[DFT (PBEsol)] BaSbO3 (C2/m) (remark: doubtful): harmonic mean of the directional hole effective masses = 0.621 mₑ
[DFT (PBEsol)] ordered Ba5N2Se0.5S1.5 (P1): harmonic mean of the directional hole effective masses = 2.343 mₑ, Hill shear modulus = 13.16 GPa, Hill Young's modulus E_H = 34.85 GPa, Poisson's ratio (Hill) = 0.324, polycrystalline longitudinal elastic wave velocity v_l = 3.179 km s⁻¹
[DFT (PBEsol)] RbKH2S2O6 (P-1), 2 + 2 superlattice (remark: doubtful): harmonic mean of the directional hole effective masses = 4.803 mₑ
[DFT (PBEsol)] BaSr2Lu2O5Te (I4mm): harmonic mean of the directional hole effective masses = 0.786 mₑ, enthalpy of mixing ΔH_mix from the P4/mmm end members Sr3Lu2O5Te and Ba3Lu2O5Te = -7.417 meV atom⁻¹
[DFT (PBEsol)] YGe2TaO8 (I-4m2), +4.5% uniaxial strain along [001] (remark: doubtful): harmonic mean of the directional hole effective masses = 0.900 mₑ
[r2SCAN+D3(BJ)] Na2N2C2SO (Pm) (remark: doubtful): harmonic mean of the directional hole effective masses = 2.176 mₑ
[GFN1-xTB (tight binding)] B2AsP (P-4m2), 1 + 1 superlattice: harmonic mean of the directional hole effective masses = 0.215 mₑ
[r2SCAN+rVV10] Na2PbGeTe3Se (Cm): harmonic mean of the directional hole effective masses = 0.453 mₑ, enthalpy of mixing ΔH_mix from the Cm end members Na2PbGeSe4 and Na2PbGeTe4 = -3.866 meV atom⁻¹
[r2SCAN+D3(BJ)] C2Br6Se (P21/m), at 3 GPa: harmonic mean of the directional hole effective masses = 0.620 mₑ
[DFT (PBEsol)] K2PdS2 (Pbam): harmonic mean of the directional hole effective masses = 1.254 mₑ, Hill shear modulus = 16.16 GPa, Hill Young's modulus E_H = 42.07 GPa, Poisson's ratio (Hill) = 0.302, polycrystalline longitudinal elastic wave velocity v_l = 4.056 km s⁻¹, v_t (polycrystal) = 2.161 km s⁻¹
[DFT (r2SCAN)] pyrochlore Ca2Ta2O7, +2% biaxial strain in the (001) plane, other dimensions held: harmonic mean of the directional hole effective masses = 1.797 mₑ, total energy per atom referenced to zero strain = 11.46 meV atom⁻¹, average in-plane stress (tensile positive) = 7.228 GPa
[r2SCAN-L] LaYV2O8 (I-4m2) (remark: doubtful): harmonic mean of the directional hole effective masses = 4.333 mₑ
[MS0] Sc2SSe2 (Immm): harmonic mean of the directional hole effective masses = 0.360 mₑ
[DFT (r2SCAN)] ordered In0.8Ga0.2P (I-4): harmonic mean of the directional hole effective masses = 0.181 mₑ
[DFT (PBEsol)] Ca3GeO5 (P-43m), -1.5% biaxial strain in the (001) plane (remark: doubtful): harmonic mean of the directional hole effective masses = 1.874 mₑ
[GAM] RbCaCO3F (P-6m2) (remark: doubtful): harmonic mean of the directional hole effective masses = 1.690 mₑ